DFT results

At the HSE06 level, a Cl_O center in glassy Zr–O (33.3 at.% Zr and 66.7 at.% O) (site-to-site average) (remark: this method missed its lab check; a learned potential made the glass; only 2 of 6 sites gave a value) shows an unrelaxed charge transition level from E_VBM, 0 → +1 in the 0 geometry of 3.45 eV and a vertical charge transition level below the CBM, charge 0 to +1 of 1.67 eV.
At the HSE06 level, a Mn_Si center in glassy SiN (atomic ratio Si:N = 42.9:57.1) (site-to-site average) (remark: this method missed its lab check in oxides; a learned potential made the glass; only 1 of 6 sites gave a value) shows an unrelaxed charge transition level from E_VBM, 0 → +1 in the 0 geometry of -0.38 eV and a vertical charge transition level below the CBM, charge 0 to +1 of 4.52 eV.